Calculated properties

When trigonal CsLiHgF6 (space group P312, No. 149) is calculated with r2SCAN, the cell volume (Z = 1) is 167.8 Å³.

We ran r2SCAN on tetragonal ordered AgIn0.5Ga0.5Te2 (space group I-4, No. 82) and found that its cell volume is 518.1 Å³ and its number of atoms in the cell is 16.

When K2CdH4 (space group Pnma) is calculated with HSEsol, the cell volume is 495.9 Å³ and the number of formula units Z is 4.

When cubic Laves phase ZrV2 is calculated with PBE, the cell volume (Z = 8) is 397.4 Å³.

When CsTaF6 (space group Fm-3m) is calculated with r2SCAN, the cell volume (Z = 4) is 956.2 Å³ and the volume per atom is 29.88 Å³.

When tetragonal FrTl2Cl3 (space group I4/mmm, No. 139) is calculated with HSE06, the cell volume (Z = 2) is 467.9 Å³.

We ran PBE on cubic ordered Sn0.0625Si0.4375Ge0.5 (space group F-43m, No. 216) and found that its cell volume (64 atoms) is 1474 Å³ and its volume per atom is 23.03 Å³.

We ran r²SCAN+rVV10 on tetragonal AsSb (space group P4/mmm, No. 123) and found that its cell volume (Z = 1) is 49.17 Å³.

When orthorhombic NbWGe2Si2 (space group Cmmm, No. 65) is calculated with r2SCAN, the cell volume is 177.5 Å³ and the number of formula units Z is 2.

When TiNb2Mo3 (space group P4/mmm) is calculated with PET-MAD-S 1.6 (machine-learned potential), the cell volume is 99.56 Å³, the number of formula units Z is 1 and the volume per atom is 16.59 Å³.

We ran BEEF-vdW on monoclinic Na3La3S3Te2Se (space group Cm, No. 8) and found that its cell volume is 704.7 Å³ and its number of atoms in the cell is 24.

We ran PET-OMAD-S (machine-learned potential) on Rb2BrI (space group R-3m) and found that its cell volume (hexagonal axes) is 529.1 Å³ and its number of formula units Z is 3.

We ran r²SCAN+U on FeRe2O8 (space group C2/m) and found that its cell volume (Z = 6) is 1238 Å³ and its volume per atom is 18.76 Å³.

We ran r2SCAN on orthorhombic MnAu14Sb (space group Amm2, No. 38) and found that its cell volume (Z = 2) is 571.5 Å³ and its volume per atom is 17.86 Å³.

We ran r2SCAN on orthorhombic SrRhSi2 (space group Cmcm, No. 63) and found that its cell volume is 319.7 Å³ and its number of atoms in the cell is 16.

When WMoGeSi3 (space group Cm) is calculated with PBEsol, the cell volume (12 atoms) is 164.3 Å³.

When tetragonal Zr4PdHg (space group P4/mmm, No. 123) is calculated with r2SCAN, the cell volume is 127.3 Å³ and the number of atoms in the cell is 6.

When monoclinic Hf2ZnSi2 (space group C2/m, No. 12) is calculated with r2SCAN, the cell volume (Z = 4) is 326.0 Å³ and the volume per atom is 16.30 Å³.

When trigonal LaCu2P2 (space group P-3m1, No. 164) is calculated with PET-OMAD-S (machine-learned potential), the cell volume is 88.18 Å³ and the number of atoms in the cell is 5.

We ran r2SCAN on NaK3H4 (space group Pmmm) and found that its cell volume (8 atoms) is 163.3 Å³.

When triclinic ordered AgTe0.25Se0.25S1.5 (space group P1, No. 1) is calculated with HSE06, the cell volume is 285.5 Å³ and the number of atoms in the cell is 12.

We ran r2SCAN on monoclinic calcium orthovanadate (space group C2/m, No. 12) and found that its cell volume (Z = 2) is 336.2 Å³ and its volume per atom is 12.93 Å³.

When triclinic ordered Ge0.5Sn0.25Si0.25O2 (space group P1, No. 1) is calculated with PBEsol, the cell volume (12 atoms) is 205.6 Å³ and the volume per atom is 17.13 Å³.

We ran r2SCAN on cubic iridium ditelluride (space group Pa-3, No. 205) and found that its cell volume is 274.9 Å³ and its number of atoms in the cell is 12.